Simulation summary

Compound	Symmetry	Functional	Result
Y$_{2}$TeH$_{4}$	R$\bar{3}$m	DFT (r2SCAN)	volume of the conventional unit cell (hexagonal axes) 290.6 Å³; number of atoms in the cell 21
Pb2BO3Br	P321	optB88-vdW	volume of the conventional unit cell 145.6 Å³; number of atoms in the cell 7